First-principles data

Crystal; Space group; Method; Result
Pb5S2Se2Te; C2/m; r2SCAN; "unit cell volume 586.2 Å³; number of formula units Z 2"
Pb2ClF5; I4mm; PBEsol; unit cell volume (Z = 2) 389.0 Å³
V2O5; C2/m; r²SCAN+rVV10; "unit-cell volume 362.9 Å³; number of formula units Z 4"
CaAg2In; Fm-3m; PET-OMAD-S (machine-learned potential); volume of the unit cell (Z = 4) 330.9 Å³
ScIn2AlGaN5; Cm; r²SCAN+SOC; "volume of the conventional unit cell 266.2 Å³; number of formula units Z 2"
layered perovskite Sr2TiO4; -; HSE06; unit cell volume (Z = 2) 189.0 Å³
Sc3Hf7C9; R-3m; r2SCAN; "cell volume V (hexagonal axes) 1509 Å³; number of formula units Z 6; volume per atom 13.24 Å³"
TiAuIn2; P4/mmm; HSE12s+SOC; cell volume (4 atoms) 76.01 Å³
Nb2TaVGe2; Immm; r2SCAN; "cell volume V 194.7 Å³; number of formula units Z 2"
ScPt2Au; I4/mmm; r2SCAN; unit cell volume (Z = 2) 132.2 Å³
Ca12Al14O33; I-4; PBE; "volume of the conventional unit cell 1761 Å³; number of atoms in the cell 118"
InSiTe3; C2/m; LDA; "unit cell volume 606.6 Å³; number of atoms in the cell 20"
La6C3F2; C2/m; r2SCAN; volume of the unit cell (22 atoms) 477.2 Å³
YGe; Pnma; r2SCAN; "cell volume V (Z = 4) 181.8 Å³; volume per atom 22.73 Å³"
Mg3Hg2SSe4; R3m; HISS; "conventional cell volume (hexagonal axes) 794.9 Å³; number of formula units Z 3; volume per atom 26.50 Å³"
MgTi3Ru4; R-3m; r²SCAN+SOC; unit-cell volume (hexagonal axes, 24 atoms) 346.0 Å³